DFT results

| Crystal | Space group | Method | Result |
|---|---|---|---|
| Sn2Si6CGe7 | P3m1 | GFN1-xTB (tight binding) | unit cell volume (Z = 1) 359.6 Å³; volume per atom 22.48 Å³ |
| La3Pt7Al2 | R-3m | PBE | volume of the conventional unit cell (hexagonal axes, 36 atoms) 699.5 Å³ |
| LiScSiO4 | Pnma | r2SCAN | unit cell volume 298.8 Å³; number of atoms in the cell 28 |
| chromium pentafluoride | Pbcm | r2SCAN+U+rVV10 | volume of the unit cell 308.6 Å³; number of formula units Z 4 |
| AlN | P-6m2 | LDA | volume of the conventional unit cell (4 atoms) 44.70 Å³ |
| CaAtCl | C2/m | r2SCAN+rVV10 | unit cell volume 426.1 Å³; number of atoms in the cell 12 |
| GdKS2 | R-3m | PBEsol | conventional cell volume (hexagonal axes, Z = 3) 307.4 Å³ |
| Sr4AuAg3 | Pmm2 | SevenNet-0 (machine-learned potential) | conventional cell volume (8 atoms) 255.2 Å³ |
| Nb3VN4 | P-6m2 | PBEsol | unit-cell volume 79.50 Å³; number of formula units Z 1 |
| CaZn3O4 | Pm-3m | r2SCAN | cell volume V (Z = 1) 86.08 Å³ |
| ordered Cu3Ga0.25Al0.75 | P4/mmm | r2SCAN | unit-cell volume (16 atoms) 193.4 Å³; volume per atom 12.09 Å³ |
| half-Heusler LuNiBi | - | r2SCAN | cell volume 256.3 Å³; number of formula units Z 4 |